Calculated properties

PET-OMAD-S (machine-learned potential) predicts that triclinic TaAs₂ (space group P1̄) has an average linear thermal expansion coefficient at room temperature of 6.878 10⁻⁶/K, a Gruneisen gamma at room temperature of 1.248, a molar heat capacity at constant pressure and 300 K of 70.83 J/(mol K) and an absolute entropy at 298.15 K of 94.11 J/(mol K). DFT (r2SCAN) predicts that Ga3BP4 (space group P-4m2) has an average linear thermal expansion coefficient at room temperature of 5.012 10⁻⁶/K, a Gruneisen gamma at room temperature of 0.797, a molar heat capacity at constant pressure and 300 K of 165.44 J/(mol K) and an absolute entropy at 298.15 K of 174.88 J/(mol K). DFT (PBEsol) gives cubic Zr₃HfC₄ (space group Pm3̄m) an average linear thermal expansion coefficient at room temperature of 5.426 10⁻⁶/K, a Gruneisen gamma at room temperature of 1.587, a molar heat capacity at constant pressure and 300 K of 151.52 J/(mol K) and an absolute entropy at 298.15 K of 136.88 J/(mol K). DFT (r2SCAN) predicts that VMo (space group Pm-3m) has an average linear thermal expansion coefficient at room temperature of 6.228 10⁻⁶/K, a Gruneisen gamma at room temperature of 1.658, a molar heat capacity at constant pressure and 300 K of 46.84 J/(mol K) and an absolute entropy at 298.15 K of 53.10 J/(mol K).